Calculated properties

Calculations on Nd2O2Se (I4/mmm) with r²SCAN yield a density of 6.74 g/cm3 and an E_hull (compound itself excluded from the hull) of 35 meV atom⁻¹. With r2SCAN+rVV10, we obtain for RbGaS2 (C2/c) a density of 3.28 g/cm3, an E_hull (compound itself excluded from the hull) of 54 meV atom⁻¹ and a cohesive energy of 3.71 eV per atom. With r²SCAN, we obtain for AlRh₂Sc (Fm3̄m) a density of 7.80 g/cm3, an E_hull (compound itself excluded from the hull) of -40 meV atom⁻¹, a cohesive energy of 5.79 eV per atom and a total density of states (TDOS) at EF of 0.12 per eV per atom. With PBEsol, we obtain for CsCl-type YZn (uniaxial [001] strain of +3%) a density of 5.828 g/cm3, a mean NN distance of 3.058 Å, a minimum first-shell coordination distance d_min of Y of 3.058 Å, a maximum distance from Y to its first-shell neighbors of 3.058 Å and a mean ε_trans of -1.139 %.